Simulation summary

1. monoclinic Sc$_2$Zn$_2$Si (scandium zinc silicide) (C2/m): GGA-PBEsol volume of the unit cell 164.8 Å³, number of formula units Z 2
2. TaSiGe (P3112): PET-OMat-S (machine-learned potential) volume of the unit cell (Z = 3) 140.1 Å³, volume per atom 15.56 Å³
3. orthorhombic RbCuS (rubidium copper sulfide) (Cmcm): HSE volume of the unit cell (Z = 4) 424.4 Å³
4. SnCd₂SiSb₄ (I4̄2m, no. 121): HSE volume of the unit cell 520.0 Å³, number of formula units Z 2
5. Fe7Ni (Fm-3m): r²SCAN (remark: not the ground state) volume of the unit cell (32 atoms) 380.8 Å³
6. tetragonal ZnMn$_4$O$_5$ (zinc manganese oxide) (I4/m): r²SCAN+U volume of the unit cell 214.4 Å³, number of atoms in the cell 20
7. tetragonal Ag$_2$CdSiTe$_4$ (I-42m): r²SCAN+rVV10 volume of the unit cell (16 atoms) 496.3 Å³, volume per atom 31.02 Å³
8. half-Heusler ZrCoSb: PET-OMat-S (machine-learned potential) volume of the unit cell (12 atoms) 226.5 Å³, volume per atom 18.87 Å³